First-principles data

r2SCAN predicts that Eu2B2O5 (P2_1/c, #14) has a modulus of rigidity (G) of 29 GPa and a modulus of elasticity in tension of 79 GPa.

r²SCAN+U gives Cr3Na3GeO8 (R-3m, #166) an energy above the convex hull of 0.0 meV/atom and a volumetric mass density of 4.36 g/cm^3.

r²SCAN+rVV10 gives AgSbTe (P2_1/m, #11) a volumetric mass density of 6.75 g/cm^3, a cohesive energy E_c of 2.83 eV/atom and an electronic density of states at the Fermi level N(E_F) of 0.106 per eV per atom.

r2SCAN gives CaFeSi (P4/nmm) an orbital-resolved DOS at E_F for Ca 3d (eV⁻¹ per Ca atom) of 0.080, an orbital-resolved DOS at E_F for Fe 3d (eV⁻¹ per Fe atom) of 0.12 and an orbital-resolved DOS at E_F for Si 3p (eV⁻¹ per Si atom) of 0.043.

r2SCAN gives Mn5Ga2Al (I4/mmm) a cell volume per atom of 14.0 Å³/atom.

r²SCAN with HSE06 band edges predicts that a substitutional Zr impurity at the Bi site in SnBiSbO6 (P-31c, #163) (under the most favorable growth conditions for the defect) has a defect formation energy E^f for a mid-gap Fermi level of 1.16 eV.

r²SCAN+U predicts that BaAmVO4 (I4mm) has an Am magnetic moment of 5.77 Bohr magnetons and a V magnetic moment of 1.31 Bohr magnetons.

r²SCAN+rVV10 gives Cd2KCsAs2 (P4mm, #99) an energy above the convex hull of 15 meV/atom, a cohesive energy E_c of 2.29 eV/atom and a volumetric mass density of 5.13 g/cm^3.

r²SCAN0 gives Dy3SbO3 (C2/m, #12) a volumetric mass density of 8.55 g/cm^3 and a ΔE vs. competing phases of 36 meV/atom.

r²SCAN+rVV10 gives UPbNa2Se4 (P2/m, #10) an enthalpy of formation of -1.30 eV/atom.

r2SCAN predicts that TaCo2B4 (Immm) has a cell volume per atom of 8.3 Å³/atom.

DD-r²SCANH gives SiNCl (Pca2_1, #29) a calculated band-gap energy of 8.87 eV.

r2SCAN predicts that NbNi5Zn4 (P4/mmm) (remark: metallic, and in good metals electrons carry most of the heat) has a ratio of bulk modulus to shear modulus of 2.57, a longitudinal sound velocity v_L of 5.49 km/s, a speed of sound (transverse waves) of 2.78 km/s, a mean sound speed of 3.12 km/s, a θ_D of 405 K and a glass limit of κ_lat of 1.2 W m⁻¹ K⁻¹.

HSE06 gives MoWTeSeS2 (P3m1, #156) a calculated band-gap energy of 0.00 eV.

r²SCAN+rVV10 predicts that a Cmmm Nb5B6 (010)/F-43m GaN (100) stack has a minimum interfacial distance of 2.09 Å and an interface dipole potential step ΔV of -3.11 eV.

r2SCAN predicts that PbBaSi2O6 (Cmcm, #63) has a m_e*[100] of 0.64 m_e, an effective electron mass in the c direction of 0.76 m_e and a m_e*[010] of 2.0 m_e.

HSE06 gives InAgMgSe2S (P1, #1) (ordering with P1 symmetry, 56% of pairs unlike) a volumetric mass density of 4.587 g/cm^3, an average nearest-neighbour interatomic distance of 2.507 Å, a lattice constant a of 7.282 Å, a cell length b of 7.283 Å and a c lattice constant of 7.307 Å.

r2SCAN predicts that a Zr2Si/SiGe (001) Schottky junction has an interface energy of 0.91 J/m^2.

r²SCAN+rVV10 predicts that a bilayer with LaOBr on top of BiITe has an E_b of 10.1 meV Å⁻², a vdW gap width of 3.63 Å and a potential step due to the interface dipole of -0.0633 eV.

r²SCAN+rVV10 predicts that FrTaSiS5 (P-1) has a calculated band-gap energy of 1.18 eV.

r²SCAN+rVV10 gives SrSbF (P21/m) a magnitude of the Sb quadrupole coupling constant of 612 MHz, a maximum antimony nuclear quadrupole resonance (NQR) frequency of 183 MHz, a fluorine electric field gradient (V_zz) of -0.97 ×10²¹ V/m² and an EFG asymmetry parameter η at the F site of 0.09.

PBEsol gives Cu6Pt5Co (P-62m, #189) a magnetic moment per atom of 0.14 μ_B/atom.

HSE06 predicts that VTa (Pm-3m, #221) (SL with (m, n) = (1, 1)) has a calculated band-gap energy of 0.00 eV.

r²SCAN+rVV10 shifted to the HSE06 gap gives C6H4BF3N2Se (P-1) a refractive index at 589 nm for light polarized at 25° to b of 1.53, a n (λ = 589 nm, E at 33° to c) of 2.02 and a real part of the refractive index at 589 nm with the electric field 52° off the a axis of 2.50.